First-principles data

Crystal, Space group, Theory, Result
Cu3Au-type MnPt3, -, PBEsol, unit cell volume (4 atoms) 58.09 Å³
AsCo2Ti, Fm-3m, r2SCAN, unit cell volume 199.7 Å³; number of atoms in the cell 16
Ba4Cu3O12Sb, R-3m, r2SCAN, "unit cell volume (hexagonal axes, Z = 3) 804.6 Å³"
Br3CsMg, P6_3/mmc, PBE, unit cell volume 350.5 Å³; number of formula units Z 2; volume per atom 35.05 Å³